Computed values

## Sr2BiInS5 (space group Cmc2_1)
r²SCAN+rVV10 results
spontaneous polarisation: 30.1 μC/cm²
switching barrier upper bound: 119 meV/atom
polar well depth upper bound: 119 meV/atom
ideal switching field upper bound: 65.1 MV/cm
non-polar reference's energy above the crystal: 119 meV/atom

## Mg4CdSe5 (space group P3m1)
r²SCAN+rVV10 results
spontaneous polarisation: 50.1 μC/cm²
switching barrier upper bound: 57.6 meV/atom
polar well depth upper bound: 55.6 meV/atom
ideal switching field upper bound: 21.8 MV/cm
non-polar reference's energy above the crystal: 55.6 meV/atom